First-principles data

We ran vdW-DF-C09 on indium oxide (space group P3̄m1) and found that its volume of the unit cell is 62.66 Å³, its number of atoms in the cell is 5 and its volume per atom is 12.53 Å³. We ran r2SCAN+U on FeNbCl₆ (space group C2) and found that its unit-cell volume is 424.0 Å³ and its number of formula units Z is 2. We ran PBE+D3(BJ) on ordered Zr₀.₅Ti₀.₅I₄ (space group C2) and found that its conventional cell volume (20 atoms) is 752.8 Å³. When BaPtSn (space group P6̄m2) is calculated with OFR2, the volume of the conventional unit cell is 86.83 Å³, the number of atoms in the cell is 3 and the volume per atom is 28.94 Å³. We ran BEEF-vdW on Cr2SiO4 (space group Fddd) and found that its conventional cell volume (Z = 8) is 640.1 Å³. We ran DFT-LDA on Co4Si3Ge5 (space group P-43m) and found that its volume of the unit cell is 161.8 Å³ and its number of atoms in the cell is 12. When Mg₃Y₂Co₂ (space group C2/m) is calculated with MACE-MPA-0 (machine-learned potential), the volume of the conventional unit cell is 293.6 Å³ and the number of atoms in the cell is 14. We ran DFT-LDA on B₂SbAs (space group Pm) and found that its cell volume V is 185.9 Å³ and its number of formula units Z is 3. We ran r2SCAN+rVV10 on RbTlAg₂I₆ (space group P1) and found that its unit cell volume is 400.9 Å³, its number of atoms in the cell is 10 and its volume per atom is 40.09 Å³. When LaCuSn (space group P6₃mc) is calculated with DFT (PBEsol), the volume of the unit cell is 142.1 Å³ and the number of formula units Z is 2. We ran SCAN on cubic barium chloride (space group Fm3̄m) and found that its unit-cell volume (12 atoms) is 391.6 Å³. When Ga₃P₂Sb (space group P3m1) is calculated with DFT (PBEsol), the cell volume V is 136.5 Å³, the number of atoms in the cell is 6 and the volume per atom is 22.74 Å³. We ran r2SCAN meta-GGA on LiNi₂Sn (space group F4̄3m) and found that its unit cell volume (Z = 4) is 207.0 Å³ and its volume per atom is 12.94 Å³. We ran DFT (PBE) on Ba₂ZrPbO₆ (space group Fm3̄m) and found that its cell volume (Z = 4) is 626.8 Å³. We ran PBEsol+D3(BJ) on ordered Mg₀.₅Zn₀.₅Se (space group P6̄m2) and found that its unit cell volume is 89.38 Å³ and its number of atoms in the cell is 4. We ran r2SCAN meta-GGA on Cu₅Ge (space group C2/m) and found that its conventional cell volume (Z = 2) is 144.3 Å³ and its volume per atom is 12.03 Å³.